Computed values

When Cd4As2Br3 in Pa-3 is calculated with BLYP, the formation energy from the elements is -0.57 eV per atom.

We ran HISS on AlRh2Zn in No. 225 (uniaxial strain ∥ [001]: +1%) and found that its density of states within about 0.2 eV of the Fermi energy is 0.200 states/eV per atom, its ⟨vF⟩ is 10.90 10⁵ m/s, its strain energy per atom is 0.994 meV atom⁻¹ and its σ_uniaxial (tensile > 0) is 2.494 GPa.

When SrBi2Ta2O9 (orthorhombic layered perovskite, Cmc21) is measured, the density is 8.785 g/cm³ (theoretical density from lattice constants). When SrBi2Ta2O9 in Aea2 is calculated with r2SCAN meta-GGA, the formation energy relative to the convex hull is 5 meV atom⁻¹, the cohesive energy is 6.01 eV per atom, the density ρ is 8.61 g/cm^3 and the heat of formation with spin-orbit effects included is -2.528 eV per atom.

When Rb3Al2(PO4)3 in Cmc21 is calculated with r2SCAN meta-GGA, the elastic tensor component C44 is 19.6 GPa, the elastic tensor component C55 is 19.8 GPa and the elastic tensor component C66 is 23.2 GPa.

We ran r2SCAN meta-GGA on B2CoTi2 in No. 65 and found that its B–B nearest-neighbor distance is 1.77 Å, its Co–B nearest-neighbor distance is 2.26 Å and its Ti–B nearest-neighbor distance is 2.33 Å.

We ran r2SCAN meta-GGA on AsGaN2Ti4 in No. 187 and found that its Ti 3d projected DOS at the Fermi level (states/eV per Ti atom) is 0.76, its Ga 4s projected DOS at the Fermi level (states/eV per Ga atom) is 0.017, its Ga 4p projected DOS at the Fermi level (states/eV per Ga atom) is 0.21, its As 4s projected DOS at the Fermi level (states/eV per As atom) is 0.008, its As 4p projected DOS at the Fermi level (states/eV per As atom) is 0.086 and its N 2p projected DOS at the Fermi level (states/eV per N atom) is 0.037.

We ran r²SCAN+rVV10 on the NaF(110)/CuPd(110) interface and found that its interfacial separation is 2.35 Å.

We ran r²SCAN+rVV10 on KNaPt(CN)4·3H2O in No. 9 and found that its electric field gradient Vzz at K is -1.84 ×10²¹ V/m², its EFG asymmetry parameter η at the K site is 0.68, its magnitude of e²qQ/h at the K site is 2.69 MHz, its highest pure quadrupole resonance frequency of potassium is 1.45 MHz, its electric field gradient Vzz at Na is 0.81 ×10²¹ V/m² and its EFG asymmetry parameter η at the Na site is 0.68.

We ran HSE06 hybrid DFT on CuLuO2 in No. 194 and found that its formation energy from the elements is -2.50 eV per atom.

We ran HSE06 + spin-orbit coupling on valence-band holes in BaMg5Sb4 in No. 164 and found that its max. power factor/τ (T = 300 K) is 3.1 ×10¹⁰ W/(m K² s) and its max. power factor/τ (T = 600 K) is 9.1 ×10¹⁰ W/(m K² s).

When Cl8CsK2Ru in No. 10 is calculated with r²SCAN+rVV10, the mean Bader effective charge QB of Cs is 0.89 e, the mean Bader effective charge QB of K is 0.86 e, the mean Bader effective charge QB of Ru is 1.43 e and the mean Bader effective charge QB of Cl is -0.50 e.

When Al2Co3Sc in No. 164 is calculated with r2SCAN meta-GGA, the atomic volume is 12.6 Å³/atom.

When C5H11Cl3GaN in No. 2 is calculated with r²SCAN+rVV10, the N–H nearest-neighbor distance is 1.03 Å, the H–C nearest-neighbor distance is 1.09 Å, the N–Ga nearest-neighbor distance is 1.98 Å and the Ga–Cl nearest-neighbor distance is 2.16 Å.

We ran r²SCAN+U on Al12B4FeMg3O36Si4 in No. 6 and found that its calculated band-gap energy is 3.33 eV.

When P2Se6Sn in No. 146 is calculated with r²SCAN+rVV10, the monolayer electron affinity is 4.82 eV, the monolayer thickness between outermost atomic centers is 3.46 Å, the lattice strain on going from bulk to free-standing monolayer is 0.2 %, the bulk layer spacing d is 6.69 Å and the shortest distance between atoms in adjacent layers is 3.86 Å.

When F vacancy in BaSiF6 in R-3m (in the growth that favours it most) is calculated with r²SCAN with HSE06 band edges, the midgap formation energy is 0.46 eV.

When electrons as charge carriers in zinc-blende AlP is calculated with r²SCAN + spin-orbit coupling, the Seebeck coefficient α for a doping density of 1e+18/cm³ at 900 K is -607 uV/K, the Seebeck coefficient α for a doping density of 1e+19/cm³ at 900 K is -409 uV/K, the Seebeck coefficient α for a doping density of 1e+20/cm³ at 900 K is -220 uV/K and the Seebeck coefficient α for a doping density of 1e+21/cm³ at 900 K is -83 uV/K.

We ran HSE06 + spin-orbit coupling on GaAs0.875P0.125/AlAs0.875P0.125 on AlAs0.875P0.125(001) and found that its ΔEc (AlAs0.875P0.125 relative to GaAs0.875P0.125) is -0.039 eV, its ΔEv (GaAs0.875P0.125 relative to AlAs0.875P0.125) is 0.602 eV, its calculated Eg(GaAs0.875P0.125) is 1.427 eV and its calculated Eg(AlAs0.875P0.125) is 1.990 eV.

We ran r²SCAN+U and HSE06 on CrF3K in No. 12 and found that its ωLO,max is 593 1/cm.

We ran r²SCAN+U on CNa3O7PV in No. 11 and found that its electric field gradient Vzz at V is 1.95 ×10²¹ V/m², its EFG asymmetry parameter η at the V site is 0.22, its magnitude of e²qQ/h at the V site is 2.45 MHz, its highest pure quadrupole resonance frequency of vanadium is 0.522 MHz, its electric field gradient Vzz at C is 2.94 ×10²¹ V/m² and its EFG asymmetry parameter η at the C site is 0.11.

We ran GGA-PBEsol on Na4BaSr3As4 in P-43m and found that its atomic volume is 31.2 Å³/atom.

We ran DD-RSH-CAM on AlNbO4 in No. 63 and found that its calculated lowest direct band-gap energy E_dir is 6.690 eV.

When the random-alloy phase of Zn0.25Co0.75TiO3 in No. 148 is calculated with r²SCAN+U, the density ρ is 5.02 g/cm^3 and the volume expansion relative to Vegard's rule is 0.0 %.

We ran DFT-LDA on NSnTi2(11-20) surface in No. 160 (4.6 Å thin film) (remark: doubtful: it includes the strain energy of another functional's geometry) and found that its surface formation energy is 1.89 J/m^2.